hexagonal YPtSn (P6̄2m); r²SCAN; G 59.6 GPa; elastic modulus (E) 153 GPa; Poisson's ratio 0.29; D_calc 10.3 g/cm3; bulk modulus 119 GPa; Ranganathan–Ostoja-Starzewski anisotropy index 0.16
HfTi2N4 (Cmcm); r2SCAN + spin-orbit coupling (remark: The undoped crystal's own electrons and holes change the coefficient by 10 μV/K or more up to 10²¹ per cm³ at 300 K, up to 10²¹ at 600 K and up to 10²¹ at 900 K, and the second set's often at heavier doping and lower temperature too. Those values hang on the overlap, and on giving electrons and holes the same relaxation time. r2SCAN can close a real gap. HSE06 gives these bands no gap); ratio of electrical conductivity to relaxation time at 300 K without doping 29 ×10¹⁸ per Ω m s; ratio of electrical conductivity to relaxation time at 600 K without doping 30 ×10¹⁸ per Ω m s; ratio of electrical conductivity to relaxation time at 900 K without doping 32 ×10¹⁸ per Ω m s
orthorhombic TaRhSi (Pnma); r2SCAN+SOC (remark: doubtful: the average over energy may be far from the value at the Fermi level itself, and can even change the other way); DOS within ~0.4 eV of EF 0.301 states/eV per atom
orthorhombic In₅As₃Se₃ (Pmm2), CB electrons; r2SCAN + spin-orbit coupling (remark: The undoped crystal's own electrons and holes change the coefficient by 10 μV/K or more up to 10¹⁸ per cm³ at 600 K and up to 10¹⁸ at 900 K, and the second set's often at heavier doping and lower temperature too. Those values hang on the gap, and on giving electrons and holes the same relaxation time. r2SCAN usually makes a gap too narrow. HSE06 gives these bands a gap of 0.85 eV); thermopower at 900 K for a doping level of 1e+18 cm⁻³ -214 μV K⁻¹; thermopower at 900 K for a doping level of 1e+19 cm⁻³ -156 μV K⁻¹
monoclinic Mo₃Se₂S₂Te₂ (Cm), P = 3 GPa; r2SCAN+rVV10; largest S–ligand distance in the first coordination shell 2.418 angstrom; relative change in volume ΔV/V0 -5.837 %
Ag2MgSnS4 (P-42m), Al on Mg's site; HSE06 (remark: further charges may be stable); donor level (+1/0) above Ev 1.55 eV; donor level (+1/0) below Ec 0.04 eV
monoclinic ZnMo₂O₇ (P2₁), F substitutional on O (F_O), Wyckoff position 2a (0.25, 0.79, 0.41); r2SCAN with HSE06 band edges; emission FWHM at 300 K for hole capture in charge state 0 0.64 eV
hexagonal TiCo₇ (P6̄m2), +1.5% equibiaxial strain in (0001); MEAM (force field); E_strained − E_unstrained 5.499 meV per atom; mean in-plane stress σ∥ (positive = tensile) 4.995 GPa
Cu9CoO5 (P2/c); r2SCAN+rVV10 (remark: the magnetic order is undecided); maximum atomic magnetic moment μ_max 1.77 μB; volume magnetization μ0M 0.00 T; FM stabilisation energy against the most favourable competing order -1 meV per magnetic atom
beryllium telluride (110) covered by hafnium disilicide; r²SCAN; interfacial energy γ 0.830 J/m^2
tetragonal DyLuCu₂O₂Se₂ (P4mm); r²SCAN; hole effective mass mh* in the (001) plane 0.60 m_0; effective hole mass along the crystallographic c axis 3.1 m_0
orthorhombic La₂Ni₃Ga₂ (Cmcm); r²SCAN; heat of formation -0.47 eV atom⁻¹
tetragonal SrAg₃Ga (I4mm), (1 0 0) facet, 4.7 Å thick; optB88-vdW (remark: doubtful); E_vac − EF 3.65 eV
tetragonal Sr₂Ti₂As₂OF₂ (I4/mmm); r²SCAN; mn* parallel to the (001) plane 0.62 m_0
monoclinic KPO₃ (P2₁/c), Li interstitial (Liᵢ), under the most favorable growth conditions for the defect; r2SCAN with HSE06 band edges (remark: further charges may be stable); formation energy with the Fermi level at midgap 0.39 eV
LaZn2Ge (P4/mmm); r²SCAN; ε″ (interband, 0.5 eV) 29; ε″ (interband, 0.75 eV) 45; ε″ (interband, 1 eV) 46; ε″ (interband, 1.25 eV) 49; ε″ (interband, 1.5 eV) 39; ε″ (interband, 2 eV) 21
monoclinic Ba₂Ta₂S₇ (C2/m); r2SCAN+rVV10; EFG tensor eigenvalue Vzz for Ba -9.16 ×10²¹ V/m²; EFG asymmetry parameter η at the Ba site 0.21; Ba quadrupolar coupling constant CQ (absolute value) 52.3 MHz; highest zero-field quadrupole resonance frequency of the Ba nuclei 26.3 MHz; EFG tensor eigenvalue Vzz for Ta 12.4 ×10²¹ V/m²; EFG asymmetry parameter η at the Ta site 0.46
hexagonal Y₃NiIn₃Si₂ (P6̄2m); r²SCAN; EFG tensor eigenvalue Vzz for In -9.97 ×10²¹ V/m²; EFG asymmetry parameter η at the In site 0.11; In quadrupolar coupling constant CQ (absolute value) 186 MHz; highest zero-field quadrupole resonance frequency of the In nuclei 31.0 MHz; EFG tensor eigenvalue Vzz for Si -4.03 ×10²¹ V/m²; EFG asymmetry parameter η at the Si site 0.00
orthorhombic MgCdZnSe₃ (Imm2), (0 1 0) facet, 8.3 Å thick; PBEsol+D3(BJ) (remark: doubtful: it includes the strain energy of another functional's geometry); surface energy σ 0.61 J/m^2
Hf3VFe8 (R3m); r²SCAN; fractional change in magnetic moment per fractional change in volume 1.09; bulk modulus 152 GPa
Na3TeCl7 (Cm); r2SCAN+rVV10; EFG tensor eigenvalue Vzz for Te -5.09 ×10²¹ V/m²; EFG asymmetry parameter η at the Te site 0.48
triclinic C₁₆H₁₈CuO₁₀ (P1̄); r2SCAN+rVV10; electron DOS mass mde 10 m_0; conduction band effective density of states Nc at 300 K 8.1e+20 per cm³; splitting between the lowest CB and the next like-spin CB 0.32 eV; energy of the opposite-spin conduction band minimum above the CBM 0.35 eV; hole effective mass 25 m_0; valence band DOS mass 11 m_0
CaPb7Se8 (Fmm2), close pair; r²SCAN; energy of the pair relative to the two isolated defects -0.007 eV
CsHgF₃(100) (Pm3̄m)/barium germanate (001) (P2₁2₁2₁) heterointerface; r2SCAN+rVV10 with HSE06 band edges; valence band lineup (CsHgF₃ measured from BaGeO₃) 0.191 eV; conduction band lineup (CsHgF₃ measured from BaGeO₃) -2.98 eV
rhombohedral Pt₂AgSn₄ (R3̄m); WC; DOS within ~0.2 eV of EF 0.342 states/eV per atom
tetragonal Al₂SbP (I4̄2d); GW (G₀W₀@HSE06); calculated bandgap energy 2.17 eV
NbN (Pm-3m); optB88-vdW; lowest optical phonon frequency at Γ (imaginary shown as negative) 168.6 1/cm
orthorhombic CsTlCu₂I₄ (I222); HSE06; calculated bandgap energy 4.02 eV
Zr6PtSb2 (P-62m); PBEsol + spin-orbit coupling; superconducting gap Δ 0.023 meV; London penetration depth λL 72 nm; coherence length ξ 2300 nm; Sommerfeld constant γ including the electron-phonon factor (1 + λ) 20 mJ/(K² mol of formula units); N(EF) for both spins 0.70 per eV per atom; unscreened plasma energy ħω_pl 3.2 eV
trigonal NaAgHfF₆ (P3̄1c); r2SCAN + spin-orbit coupling; energy separation of the spin-split valence bands 0.00 meV; valence-band spin-splitting coefficient α 0.00 eV Å; conduction-band spin splitting 0.00 meV; SOC-induced spin-splitting parameter α (conduction band) 0.00 eV Å
monoclinic CsRbSiTe₃ (C2/m); r2SCAN+rVV10; average volume per atom 41.9 Å³/atom
orthorhombic LaNi₂Al (Pmma); r²SCAN; CIELAB lightness 78; a* (CIELAB colour) 1; b* 1; C*ab 1